When the (110) surface of Nb3Ru4Al (space group P4/mmm) (8.7 Å film) is calculated with HSE06 hybrid DFT, the WF is 4.54 eV.
When CrTa (space group P6$_3$/mmc) is calculated with r2SCAN meta-GGA, the Ta 5d PDOS per atom integrated over occupied states is 4.0, the centroid of the occupied Ta 5d PDOS (E$_F$ = 0) is -2.31 eV, the Cr 3d PDOS per atom integrated over occupied states is 5.1 and the centroid of the occupied Cr 3d PDOS (E$_F$ = 0) is -2.02 eV.